Computed values

Crystal & Symmetry & System & Theory & Remark & Result \\
\hline
monoclinic Ge$_{2}$P$_{2}$S$_{6}$ & Pc, no. 7 & S-site vacancy, 2a position (0.97, 0.23, 0.55), optimal growth conditions for forming this defect & r²SCAN+rVV10 with HSE06 band edges & further charges may be stable & formation energy with Fermi level at valence band top (charge +2) 0.52 eV; formation energy with Fermi level at valence band top (charge +1) 0.65 eV; formation energy with Fermi level at valence band top (charge 0) 0.94 eV; formation energy with Fermi level at valence band top (charge -1) 3.27 eV; formation energy with Fermi level at valence band top (charge -2) 5.79 eV \\
rhombohedral ZnHfO$_{3}$ & R$\bar{3}$c, no. 167 & - & r²SCAN+rVV10 & - & magnetic moment 0.00 μB per atom \\
monoclinic C$_{6}$H$_{6}$CuIN$_{2}$O & P2$_{1}$/c, no. 14 & - & HSE06 hybrid DFT & - & calculated least direct gap 1.88 eV; calculated band gap with spin-orbit coupling 1.58 eV; calculated least direct gap with spin-orbit coupling 1.80 eV \\
cubic Ba$_{2}$AuP & Fm$\bar{3}$m, no. 225 & (111) biaxial strain, ε = +1.5% & r2SCAN meta-GGA & without LO-TO splitting & highest zone-center phonon 148 cm⁻¹ \\
hexagonal Hf$_{6}$AlP$_{2}$ & P$\bar{6}$2m, no. 189 & - & r2SCAN meta-GGA & - & permittivity at 633 nm (ε1) -3.0; permittivity at 633 nm (ε2) 29 \\
α-quartz silica & P3$_{2}$21, no. 154 & Hf replacing Si next to N replacing O & PBE0 & - & transition level above valence band (+2/+1) 1.80 eV; transition level above valence band (+1/0) 2.14 eV; transition level above valence band (0/-1) 4.11 eV \\
orthorhombic Mg$_{3}$IrAg$_{2}$ & Cmmm, no. 65 & - & r2SCAN meta-GGA & - & permittivity at 633 nm (ε1) -12; permittivity at 633 nm (ε2) 11 \\
ScHf3Te8 & R-3m & - & r²SCAN+rVV10 & - & states at Fermi level with spin-orbit coupling 0.20 per eV per atom \\
trigonal Hf$_{2}$Ta$_{2}$S$_{5}$Se$_{3}$ & P3m1, no. 156 & P = 3 GPa & SG4 & - & density of states within about 0.4 eV of the Fermi level 0.346 states/eV per atom \\
tetragonal Ba$_{4}$BiSbO & I4mm, no. 107 & - & r²SCAN+rVV10 & - & quadrupole coupling size (Sb) 35.7 MHz; highest NQR line (Sb) 10.7 MHz; field gradient Vzz (O) 2.79 ×10²¹ V/m²; field gradient's asymmetry (O) 0.00; quadrupole coupling size (O) 1.73 MHz; highest NQR line (O) 0.518 MHz \\
triclinic RbSbH$_{2}$Cl$_{8}$ & P$\bar{1}$, no. 2 & - & r²SCAN+rVV10 & - & energy above hull 32 meV/atom; cohesive energy 2.65 eV/atom; density 2.55 g/cm³; formation energy with spin-orbit coupling -1.086 eV/atom \\
tetragonal CrSnVO$_{6}$ & P4$_{2}$nm, no. 102 & - & r²SCAN+U and HSE06 & - & largest shear thickness coupling k2 1.8 %; largest clamped film e31f 1.12 C/m²; largest harvesting figure 4.0 GPa \\